First-principles data

monoclinic cadmium manganese vanadium oxide (CdMnV₂O₇) in C2, no. 5 by r²SCAN+U → electron mass (at 2° from [10−1]) 2.0 m_e, electron mass (at 21° from [101]) 3.6 m_e, electron mass (along b) 7.1 m_e
triclinic Sc(OH)Br₂·5H₂O in P1̄, no. 2 by r²SCAN+rVV10 → electron mass (at 19° from [01−1]) 1.9 m_e, electron mass (at 23° from [111]) 2.7 m_e, electron mass (at 19° from [1−10]) 3.0 m_e
Na2AgU2Se6 in C2/m by r²SCAN+rVV10 → electron mass (along b) 1.4 m_e, electron mass (along a) 3.4 m_e
monoclinic rubidium yttrium copper sulfide (Rb₂Y₄Cu₄S₉) in C2/m, no. 12 by DFT (r2SCAN) → electron mass (along b) 0.32 m_e, electron mass (along a) 1.1 m_e
Dy2MoO6 in C2/c by DFT (r2SCAN) → electron mass (at 6° from c) 4.5 m_e, electron mass (at 6° from the normal to the bc plane) 25 m_e, electron mass (along b) 39 m_e
K3CeU2S6 in C2/m by r²SCAN+rVV10 → electron mass (along b) 0.29 m_e, electron mass (along a) 0.29 m_e, electron mass (normal to the ab plane) 0.76 m_e
C4H4Br2CuN8O6 in P21/c by r²SCAN+rVV10 → electron mass (at 14° from [10−1]) 28 m_e, electron mass (at 13° from [101]) 43 m_e
Rb8Bi2Se in Immm by r²SCAN+rVV10 → electron mass (along a) 0.14 m_e, electron mass (along b) 0.17 m_e, electron mass (along c) 0.18 m_e
trigonal K₂ThSb₂O₆ in P3̄m1, no. 164 by r²SCAN+rVV10 → electron mass (in the ab plane) 0.87 m_e, electron mass (along c) 1.9 m_e
orthorhombic cesium strontium tantalum oxide (CsSr₂TaO₅) in Immm, no. 71 by DFT (r2SCAN) → electron mass (along a) 0.93 m_e, electron mass (along c) 1.6 m_e, electron mass (along b) 3.5 m_e
C3H8INO2 in P21/c by r²SCAN+rVV10 → electron mass (at 6° from the normal to the ab plane) 5.1 m_e, electron mass (along b) 11 m_e, electron mass (at 6° from a) 12 m_e
tetragonal NbOF₃ (niobium oxide trifluoride) in P4₂/mnm, no. 136 by r²SCAN+rVV10 → electron mass (in the ab plane) 9.1 m_e, electron mass (along c) 0.38 m_e
monoclinic KICl₂ (potassium iododichloride) in P2₁/c, no. 14 by r²SCAN+rVV10 → electron mass (at 14° from [10−1]) 2.1 m_e, electron mass (along b) 4.1 m_e, electron mass (at 7° from [101]) 12 m_e
orthorhombic barium holmium indium sulfide (Ba₂HoInS₅) in Cmc2₁, no. 36 by r²SCAN+rVV10 → electron mass (along a) 0.22 m_e, electron mass (along c) 0.39 m_e, electron mass (along b) 0.66 m_e
monoclinic C₉H₁₇NO₃ in P2₁, no. 4 by r²SCAN+rVV10 → electron mass (at 6° from [101]) 9.1 m_e, electron mass (along b) 9.2 m_e, electron mass (at 21° from [10−1]) 33 m_e
triclinic Ga₁₁O₁₅N in P1, no. 1 by DFT (r2SCAN) → electron mass (at 26° from b) 0.27 m_e, electron mass (across that direction) 0.26 m_e
monoclinic C₆H₄BO₂Br in C2/c, no. 15 by r²SCAN+rVV10 → electron mass (along b) 1.2 m_e, electron mass (at 23° from the normal to the ab plane) 1.6 m_e, electron mass (along [10−1]) 4.9 m_e
tetragonal BaZrO₃ (barium zirconium oxide) in I4/mcm, no. 140 by DFT (r2SCAN) → electron mass (in the ab plane) 0.58 m_e, electron mass (along c) 0.54 m_e
TlCu2TcCl8 in P-1 by r²SCAN+rVV10 → electron mass (at 15° from b) 4.6 m_e, electron mass (at 20° from [01−1]) 8.3 m_e, electron mass (at 14° from the normal to the bc plane) 12 m_e
tetragonal sodium silver cobalt bromide (NaAgCoBr₄) in I4̄, no. 82 by r²SCAN+U+rVV10 → electron mass (in the ab plane) 12 m_e
rhombohedral calcium scandium tantalum nitride (Ca₃ScTa₃N₈) in R3̄m, no. 166 by DFT (r2SCAN) → electron mass (in the ab plane) 0.30 m_e, electron mass (along c) 0.31 m_e
monoclinic strontium gadolinium ruthenium oxide (Sr₂GdRuO₆) in C2/m, no. 12 by DFT (r2SCAN) → electron mass (at 2° from the normal to the bc plane) 0.56 m_e, electron mass (at 2° from c) 1.1 m_e, electron mass (along b) 1.1 m_e
monoclinic Li₂YbGeO₂S₂ in C2, no. 5 by DFT (r2SCAN) → electron mass (at 15° from a) 0.39 m_e, electron mass (along b) 0.46 m_e, electron mass (at 15° from the normal to the ab plane) 0.48 m_e
monoclinic strontium scandium molybdenum oxide (Sr₃Sc₂MoO₉) in C2/m, no. 12 by DFT (r2SCAN) → electron mass (at 9° from c) 1.4 m_e, electron mass (along b) 2.2 m_e, electron mass (at 9° from the normal to the bc plane) 4.5 m_e